Simulation summary

* Hf₃TeSe₅ (P31m, trigonal): r2SCAN+rVV10 mass density 7.38 g/cm^3, energy relative to the most stable decomposition products 7 meV atom⁻¹, cohesive energy (E_coh) 5.45 eV per atom
* Ag2AuNpCl8 (P-1): r2SCAN+rVV10 shifted to the HSE06 gap long-wavelength limit of the optical refractive index n∞ 2.06, optical dielectric constant 4.26, n(589 nm) 2.29, Δn(λ → ∞) 0.245, optical birefringence at 589 nm 0.549, E_onset (direct absorption, α = 1/μm) 1.66 eV
* RuIrF6 (P312): r²SCAN E_form -1.7 eV per atom
* Rb5In4I9 (P4/mmm): r2SCAN+rVV10 net spin moment 0.0 μB per atom
* Ga2SnTe (I-42d), at 600 K: r2SCAN+rVV10 upper cut-off frequency enclosing 50% of the integrated spectral thermal conductivity κ(ω) for 100 nm grains 49 cm⁻¹, upper cut-off frequency enclosing 90% of the integrated spectral thermal conductivity κ(ω) for 100 nm grains 91 cm⁻¹
* ReWCr10 (C2/m): PBEsol+DMFT largest local d moment surviving at long times in the paramagnet 0.250 Bohr magnetons, largest unscreened (instantaneous) d-shell local moment 2.068 Bohr magnetons, quasiparticle mass renormalisation 1.302
* LuYO₄ (Cm, monoclinic), lutetium vacancy (V_{Lu}): r2SCAN with HSE06 band edges (remark: further charges may be stable) emission FWHM at 300 K for electron capture in charge state -2 0.82 eV
* SnCdAg₂S₄ (Pm, monoclinic), +3% [100] uniaxial strain: r²SCAN average volume per atom 25 Å3/atom
* monoclinic gallia, beryllium at the gallium position adjacent to nitrogen at the oxygen position (Be_{Ga}–N_{O}): r²SCAN (remark: Be_Ga–N_O(+1) is lower with its parts further apart) binding energy ((Be_{Ga}–N_{O})⁺¹ from Be_{Ga}⁻¹ + N_{O}⁺², positive means attraction) 1.18 eV
* SnGdTe (P4/nmm, tetragonal): r2SCAN+rVV10 (remark: the magnetic order is undecided) net spin moment 0.0 μB per atom
* glassy O₀.₆₆₆₇Hf₀.₃₃₃₃, gold at the hafnium position (Au_{Hf}): HSE06 (remark: this method failed its lab check; a learned potential made the glass) CTL standard deviation across sites, (0/-1), relative to E_VBM 0.24 eV, CTL standard deviation across sites, (-1/-2), relative to E_VBM 0.34 eV, CTL standard deviation across sites, (-2/-3), relative to E_VBM 0.38 eV, CTL standard deviation across sites, (-1/-3), relative to E_VBM 0.35 eV
* ScGeTe₄ (Cmc2₁, orthorhombic): r2SCAN+rVV10 Sc 3d partial density of states at the Fermi level per eV per Sc atom 0.25, Ge 4s partial density of states at the Fermi level per eV per Ge atom 0.078, Ge 4p partial density of states at the Fermi level per eV per Ge atom 0.12, Te 5s partial density of states at the Fermi level per eV per Te atom 0.004, Te 5p partial density of states at the Fermi level per eV per Te atom 0.31
* (100) Co₂LaAsN surface (Cmcm, orthorhombic), 5.6 Å thick layer: PBEsol density of states within about 0.2 eV of the Fermi energy 0.829 states/eV per atom, DOS spin polarization near EF 4.33 %, max. atomic spin moment ms 0.081 Bohr magnetons
* Y2NiIn3 (Pmm2): r²SCAN N(EF) 0.55 per eV per atom
* Mg2MoNi9 (R3m): r²SCAN N(EF) 0.65 per eV per atom
* Sc3InS (Pm-3m): r²SCAN (remark: metallic, and in good metals electrons carry most of the heat) ratio of bulk to shear moduli (K/G) 1.57, compressional wave velocity 5.97 km/s, shear sound velocity 3.50 km/s, average speed of sound 3.88 km/s, θ_Debye 412 K, minimum phonon thermal conductivity 0.91 W/(m K)
* Y₅Ca₃Se₈ (R3̄m, rhombohedral): r²SCAN reflectance dip wavelength 510 nm, reflectivity at the bottom of the spectral dip 5 %
* ZnBr₂ (zinc(II) bromide) (I4₁/acd, tetragonal), lithium at the zinc position (Li_{Zn}), at the defect's most favorable μ limit: r2SCAN+rVV10 with HSE06 band edges (remark: further charges may be stable) E_form at the VBM (q = 0) 2.25 eV, E_form at the VBM (q = -1) 3.07 eV
* Pt₁₄NiMo (P4/mmm, tetragonal): r²SCAN Ni spin moment magnitude (with SOC) 1.11 Bohr magnetons
* Ba₀.₅Sr₀.₅TiO₃/LaScO₃ heterojunction (substrate: Sr₀.₅Ca₀.₅ZrO₃(001)): a dielectric-dependent hybrid with spin–orbit coupling (remark: this method failed a lab check: barrier for electrons) band offset CBM(second layer) − CBM(first layer) 2.591 eV
* LiAgHgCl4 (Imma): r2SCAN shifted to the HSE06 gap calculated E_onset − Eg 0.37 eV, E_onset (direct absorption, α = 10/μm) 3.45 eV, direct contribution to the absorption coefficient at 589 nm 0.00 per μm, limiting efficiency of a 0.5-micrometre-thick solar cell based on the direct absorption spectrum 7.0 %
* Bi₂IrSc₆ (P6̄2m, hexagonal): r²SCAN average volume per atom 23 Å3/atom
* P(010) [Cmce] on a MgTiO₃(0001) [R3̄] substrate: r2SCAN+rVV10 with HSE06 band edges band offset VBM(film) − VBM(substrate) 2.07 eV, band offset CBM(film) − CBM(substrate) -2.80 eV
* La₂NSeF (C2/m, monoclinic): PET-MAD-S 1.6 (machine-learned potential) E_form -2.7 eV per atom